{"compound": "tetragonal BaHfN2", "space_group": "P4/nmm", "system": "600 K", "method": "r2SCAN meta-GGA", "median mean free path of heat-carrying phonons [nm]": 5.2, "median speed of heat-carrying phonons [km/s]": 2.3, "median lifetime of the phonons responsible for heat conduction [ps]": 2.9}
{"compound": "tetragonal Ba5Y8Mn4O21", "space_group": "I4/m", "system": "600 K", "method": "r2SCAN+U", "median mean free path of heat-carrying phonons [nm]": 18, "median speed of heat-carrying phonons [km/s]": 2.8, "median lifetime of the phonons responsible for heat conduction [ps]": 4.7}
{"compound": "monoclinic BaSiS3", "space_group": "C2/c", "system": "600 K", "method": "r2SCAN+rVV10", "median mean free path of heat-carrying phonons [nm]": 22, "median speed of heat-carrying phonons [km/s]": 2.0, "median lifetime of the phonons responsible for heat conduction [ps]": 9.5}
{"compound": "hexagonal ordered MoSe1.5S0.5", "space_group": "P-6m2", "system": "600 K", "method": "r2SCAN+rVV10", "median mean free path of heat-carrying phonons [nm]": 65, "median speed of heat-carrying phonons [km/s]": 3.1, "median lifetime of the phonons responsible for heat conduction [ps]": 17}
{"compound": "rhombohedral RbTbSe2", "space_group": "R-3m", "system": "600 K", "method": "r2SCAN+rVV10", "median mean free path of heat-carrying phonons [nm]": 8.5, "median speed of heat-carrying phonons [km/s]": 1.8, "median lifetime of the phonons responsible for heat conduction [ps]": 4.9}
{"compound": "trigonal Ni3P2Se8", "space_group": "P-3m1", "system": "300 K", "method": "r2SCAN+rVV10", "median mean free path of heat-carrying phonons [nm]": 29, "median speed of heat-carrying phonons [km/s]": 1.6, "median lifetime of the phonons responsible for heat conduction [ps]": 17}
{"compound": "Sr3InP3", "space_group": "Pnma", "system": "at 600 K", "method": "r2SCAN+rVV10", "median mean free path of heat-carrying phonons [nm]": 11, "median speed of heat-carrying phonons [km/s]": 2.1, "median lifetime of the phonons responsible for heat conduction [ps]": 5.4}
{"compound": "NZP-type CsHf2(PO4)3", "system": "600 K", "method": "r2SCAN meta-GGA", "median mean free path of heat-carrying phonons [nm]": 5.4, "median speed of heat-carrying phonons [km/s]": 2.6, "median lifetime of the phonons responsible for heat conduction [ps]": 2.6}
{"compound": "rhombohedral Zn2FeSbO6", "space_group": "R3", "system": "300 K", "method": "r2SCAN+U", "median mean free path of heat-carrying phonons [nm]": 46, "median speed of heat-carrying phonons [km/s]": 3.3, "median lifetime of the phonons responsible for heat conduction [ps]": 12}
{"compound": "orthorhombic lithium permanganate", "space_group": "Cmcm", "system": "300 K", "method": "r2SCAN meta-GGA", "median mean free path of heat-carrying phonons [nm]": 6.3, "median speed of heat-carrying phonons [km/s]": 2.4, "median lifetime of the phonons responsible for heat conduction [ps]": 2.7}
{"compound": "cubic strontium aluminum niobate", "space_group": "Fm-3m", "system": "300 K", "method": "r2SCAN meta-GGA", "median mean free path of heat-carrying phonons [nm]": 6.5, "median speed of heat-carrying phonons [km/s]": 3.6, "median lifetime of the phonons responsible for heat conduction [ps]": 1.8}
{"compound": "Mg2TeS", "space_group": "I-42d", "system": "at 300 K", "method": "r2SCAN+rVV10", "median mean free path of heat-carrying phonons [nm]": 140, "median speed of heat-carrying phonons [km/s]": 2.3, "median lifetime of the phonons responsible for heat conduction [ps]": 54}